{"compound": "triclinic Rb2Pu3OsO12", "space_group": "P-1", "method": "r²SCAN+U", "electrons per atom (filled shells, Rb 4p)": 6.0, "band centre from the valence band top (filled shells, Rb 4p) [eV]": -9.86, "electrons per atom (filled shells, Pu 6d)": 1.4, "band centre from the valence band top (filled shells, Pu 6d) [eV]": -4.38, "electrons per atom (filled shells, Pu 5f)": 4.9, "band centre from the valence band top (filled shells, Pu 5f) [eV]": -1.97}
{"compound": "monoclinic Sr2CaSnTe4", "space_group": "P2/m", "method": "DFT-r2SCAN", "formation energy [eV/atom]": -1.54}
{"compound": "orthorhombic TaTiV2N4", "space_group": "Pmm2", "method": "DFT-PBEsol", "formation energy [eV/atom]": -1.38}
{"compound": "cubic Sc6Al2N", "space_group": "Fm-3m", "method": "DFT-r2SCAN", "log moment slope with log volume": 1.82, "hydrostatic bulk modulus [GPa]": 82.7}
{"compound": "orthorhombic Gd5Lu3O12", "space_group": "I2_12_12_1", "method": "r²SCAN and HSE06", "elastic constant (C44) [GPa]": 70.2, "elastic constant (C55) [GPa]": 70.6, "elastic constant (C66) [GPa]": 71.5}
{"compound": "CaMg5As4", "space_group": "P-3m1", "method": "r²SCAN+SOC", "valence spin splitting [meV]": 0.00, "valence spin splitting coefficient α [eV Å]": 0.00, "conduction spin splitting [meV]": 0.00, "conduction spin splitting coefficient α [eV Å]": 0.00}
{"compound": "monoclinic SrTiGeO5", "space_group": "P2_1/c", "system": "electron transport", "method": "HSE06+SOC", "highest power factor over relaxation time (300 K) [×10¹⁰ W/(m K² s)]": 8.5, "highest power factor over relaxation time (600 K) [×10¹⁰ W/(m K² s)]": 21, "highest power factor over relaxation time (900 K) [×10¹⁰ W/(m K² s)]": 34}
{"compound": "Bi2SnO5", "space_group": "Cmc21", "method": "DFT (LDA)", "remark": "doubtful: it includes the strain energy of another functional's geometry", "formation energy [eV/atom]": -1.58}